Computed values

| formula | space group | functional | result |
|---|---|---|---|
| Mg6VO8 | Fm-3m | r2SCAN+U | unit cell volume (60 atoms) 592.8 Å³ |
| Hf5N6 | R-3m | r2SCAN meta-GGA | unit cell volume (hexagonal axes, Z = 3) 427.7 Å³ |
| Pd5PtCu2 | I4/mmm | r2SCAN+SOC | unit cell volume (Z = 2) 226.0 Å³ |
| Li2AgF5 | Cmcm | PET-MAD-S 1.6 (machine-learned potential) | unit cell volume 421.7 Å³; number of formula units Z 4 |
| CGaNbSc | P-3m1 | r2SCAN meta-GGA | unit cell volume (8 atoms) 125.3 Å³ |
| HfTa2W3 | P-3m1 | r2SCAN meta-GGA | unit cell volume 103.3 Å³; number of atoms in the cell 6 |
| Er4Ir3Pt9 | Pm-3m | r2SCAN meta-GGA | unit cell volume 530.9 Å³; number of atoms in the cell 32 |
| Ir2P3RuSc3 | Amm2 | r2SCAN meta-GGA | unit cell volume (18 atoms) 271.2 Å³; volume per atom 15.07 Å³ |
| TiAl3-type Pd3In | I4/mmm | r2SCAN+rVV10 | unit cell volume (Z = 2) 126.1 Å³ |
| CInMoTi | P63mc | WC | unit cell volume (Z = 2) 114.9 Å³ |
| ordered Mo0.75W0.25O3 | P1 | r2SCAN meta-GGA | unit cell volume 211.4 Å³; number of atoms in the cell 16 |
| IK4LiO6 | C2/m | GGA-PBE | unit cell volume 391.0 Å³; number of formula units Z 2 |
| GeSiO4 | Cmmm | r2SCAN meta-GGA | unit cell volume 102.5 Å³; number of formula units Z 2 |
| HS2Y | Pmn21 | r2SCAN+D3(BJ) | unit cell volume 170.9 Å³; number of atoms in the cell 8 |
| Cd2HgSeTe2 | I-4m2 | PBEsol+D3(BJ) | unit cell volume (12 atoms) 381.9 Å³ |
| B20 CoSi | P213 | PET-OMAD-S (machine-learned potential) | unit cell volume 84.30 Å³; number of formula units Z 4; volume per atom 10.54 Å³ |
| Pt2SSe4TaTe | Cm | r2SCAN+D3(BJ) | unit cell volume 398.4 Å³; number of formula units Z 2 |
| Ce3Cd2As6 | P-1 | r2SCAN meta-GGA | unit cell volume (Z = 4) 1064 Å³; volume per atom 24.19 Å³ |
| Ca2O8SnTi2 | C2/m | vdW-DF3-opt1 | unit cell volume (26 atoms) 333.4 Å³ |
| In4Se | I4/m | HSE06+D3 | unit cell volume 241.3 Å³; number of atoms in the cell 10; volume per atom 24.13 Å³ |
| Fe12MgSn12 | P6/mmm | r2SCAN meta-GGA | unit cell volume 445.7 Å³; number of formula units Z 1 |
| Ga2Ni2O5 | P2 | r2SCAN+U | unit cell volume 716.4 Å³; number of atoms in the cell 72; volume per atom 9.950 Å³ |
| AuNi3Sn4 | P2/m | RPBE | unit cell volume 155.2 Å³; number of atoms in the cell 8 |
| MoWSe4 | P-3m1 | rev-vdW-DF2 | unit cell volume 247.3 Å³; number of formula units Z 2 |